Mg5Zn (P-6m2), (11-20) facet, 9.4 Å film by DFT-HSE06 -> calculated VBM–CBM gap 0.00 eV
Cd2PI (I-42d) by DD-r²SCANH with spin-orbit coupling -> calculated VBM–CBM gap 2.30 eV
LaMgAsO (P4/nmm) by DFT-HSE06 -> net spin moment 0.00 μB/atom
C15H16N4O2 (Cc) by r²SCAN+rVV10 -> mean atoms-in-molecules (AIM) basin volume for C 9.6 Å³, mean atoms-in-molecules (AIM) basin volume for H 6.0 Å³, mean atoms-in-molecules (AIM) basin volume for O 16.7 Å³, mean atoms-in-molecules (AIM) basin volume for N 14.5 Å³